DFT results

With r2SCAN+rVV10, we obtain for CuGdBaTe₃ (Cmcm) a Weiss temperature θW of -3.5 K.
With r2SCAN+U+rVV10, we obtain for VKRbCl₆ (C2) a Weiss temperature θW of 0.70 K.
With r2SCAN meta-GGA, we obtain for BaGd2PtO5 (P4/mbm) a Weiss temperature θW of -11 K.
With r2SCAN+U, we obtain for trigonal weberite CrMnNa₂F₇ a Weiss temperature θW of -13 K.
With r2SCAN meta-GGA, we obtain for IrYLaO₆ (P-31c) a Weiss temperature θW of -159 K.
Calculations on MnCd₂Tl₃Cl₉ (P-3m1) with r2SCAN+U+rVV10 yield a Weiss temperature θW of -29 K.
With r2SCAN+U+rVV10, we obtain for MnC₄H₄O₄·4H₂O (P-1) a Weiss temperature θW of 0.57 K.
With r2SCAN meta-GGA, we obtain for RuK₂Rb₂O₄ (C2/m) a Weiss temperature θW of -1.1 K.
With r2SCAN meta-GGA, we obtain for Rh₃CrSe₄ (P-43m) (remark: With all its spins parallel, the crystal lies 3.5 meV per spin above this order in r2SCAN, which is far more than in the model. So its spins don't follow the model, and none of these values can be relied on) a Weiss temperature θW of 293 K.
With r2SCAN+rVV10, we obtain for C4H6CuN8 (P21/c) a Weiss temperature θW of 0.089 K.
Calculations on C₃₂H₂₂CuN₈O₄S₄ (P1) with r2SCAN+rVV10 yield a Weiss temperature θW of -1.2 K.
With r2SCAN+U+rVV10, we obtain for MnAgKI₄ (I-4) a Weiss temperature θW of -5.8 K.
Calculations on C₄H₉CuNO₃ (P2₁/c) with r2SCAN+rVV10 yield a Weiss temperature θW of -113 K.
Calculations on NaGdS₂O₈ (P2₁/m) with r2SCAN meta-GGA yield a Weiss temperature θW of -0.53 K.
With r2SCAN+U, we obtain for TiZrF₆ (R-3m) a Weiss temperature θW of -17 K.
With r2SCAN+U, we obtain for CrSbO₄ (Cmmm) a Weiss temperature θW of -12 K.
Calculations on Ni₂NaP₃O₁₀ (P2₁/m) with r2SCAN+U yield a Weiss temperature θW of -1.3 K.
Calculations on spinel MnLu₂S₄ with r2SCAN meta-GGA yield a Weiss temperature θW of -36 K.
With r2SCAN+U, we obtain for MnLi₂P₂O₇ (P2₁/c) a Weiss temperature θW of -0.40 K.
Calculations on AlCr₄B₆ (Cmmm) with r2SCAN meta-GGA yield a Weiss temperature θW of 481 K.
With r2SCAN meta-GGA, we obtain for Ni₃CoAs₂ (Ibam) a Weiss temperature θW of 6.5 K.
With r2SCAN+U, we obtain for Li₃MnSiO₇C (P2₁/m) a Weiss temperature θW of -12 K.
Calculations on VRb₂CsCl₆ (P2₁/m) with r2SCAN+U+rVV10 yield a Weiss temperature θW of -0.97 K.
With r2SCAN meta-GGA, we obtain for NaRu(CO3)2 (R-3) a Weiss temperature θW of -30 K.